Values from experiment

As measured, UBe13 (cubic) is found to have a Sommerfeld coefficient of 1100 mJ/(mol K²).

As measured, Ti0.75Nb0.25 is found to have a Sommerfeld coefficient of 8.45 mJ/(mol K²).